First-principles data

Crystal, Symmetry, System, Method, Remark, Result
"NiSi₂/Si (001), with As segregated at the interface", -, -, r2SCAN with HSE06 band edges, this method failed its lab check, Schottky barrier height for electrons -0.07 eV; Schottky barrier height for holes 1.19 eV
CdAuEu, "Pnma, #62", -, r2SCAN, "metallic, and in good metals electrons carry most of the heat", ratio of bulk modulus to shear modulus 2.62; longitudinal sound velocity 2.93 km/s; transverse wave speed cT 1.47 km/s; Debye velocity 1.65 km/s; TD 169 K; lower limit of lattice thermal conductivity 0.38 W m⁻¹ K⁻¹
Pt2GeO6, C2/m, -, r2SCAN+rVV10, -, CBM effective mass 0.97 mₑ
ZrBi₂SrO₆, "R3, #146", hole carriers, r2SCAN+SOC, "The holes are so heavy that they may hop rather than move in bands, which the calculation assumes", (S²σ/τ)_max at room temperature 10 ×10¹⁰ W/(m K² s); (S²σ/τ)_max at T = 600 K 7.4 ×10¹⁰ W/(m K² s); (S²σ/τ)_max at T = 900 K 6.0 ×10¹⁰ W/(m K² s)
Cu₂MgSiSe₄ (010) on CuGaSe₂ (101), -, -, r2SCAN+rVV10 with HSE06 band edges, -, barrier height for holes going from Cu₂MgSiSe₄ to CuGaSe₂ -0.308 eV; barrier height for electrons going from CuGaSe₂ to Cu₂MgSiSe₄ 0.445 eV
Pb₂TeI₂, "P3̄m1, #164", -, r2SCAN+rVV10, -, mean Bader charge on lead atoms 0.89 e; mean Bader charge on tellurium atoms -0.81 e; mean Bader charge on iodine atoms -0.49 e
alpha-As₂Te₃, "C2/m, #12", -, revTPSS, -, isotropic shear modulus 18.9 GPa; polycrystalline Young's modulus E 44.9 GPa; aggregate Poisson's ratio 0.185; single-crystal elastic constant C11 38.2 GPa; single-crystal elastic constant C12 5.7 GPa; single-crystal elastic constant C13 6.8 GPa
Tl₃KCs₂Br₆, "C2/m, #12", -, r2SCAN+rVV10, -, E above hull 36 meV per atom; cohesive energy of the solid 2.99 eV atom⁻¹; density 5.12 g/cm^3; formation energy with SOC -1.415 eV atom⁻¹
Ba₂KO₆At, "R3̄, #148", -, HISS, -, lowest zone-center optical phonon frequency (negative if imaginary) 44.42 cm^-1
bromellite (BeO), -, "fluorine at the oxygen position (F_O), at the chemical potential limit most favorable to the defect", r2SCAN with HSE06 band edges, further charges may be stable, defect formation energy at mid-gap 0.69 eV
chalcopyrite MgSiAs₂, -, -, r2SCAN, -, "ab-plane hole mass 0.56 mₑ; m*h,∥c 0.27 mₑ"
SnNi₂Y, "Fm3̄m, #225", -, r2SCAN, -, imaginary dielectric function ε2 (interband only) at 3 eV 9.0; imaginary dielectric function ε2 (interband only) at 5 eV 13
Sr₃Sb₂O, "Cmcm, #63", -, r2SCAN+rVV10, without LO-TO splitting, highest Γ-point phonon frequency 409 cm^-1
InZnYTe₃, "Pnma, #62", -, r2SCAN+rVV10, -, splitting of the top two valence bands 0.00 eV
beta-GaS, -, chlorine at the sulfur position (Cl_S), HSE06, -, (0/+1) CTL above the VBM 1.66 eV; (0/+1) CTL below the CBM 0.74 eV; (-1/0) CTL above the VBM 1.81 eV; (-1/0) CTL below the CBM 0.59 eV
GaPd₂Ti₂Sb, "I4̄2d, #122", -, r2SCAN, -, CBM effective mass 1.20 mₑ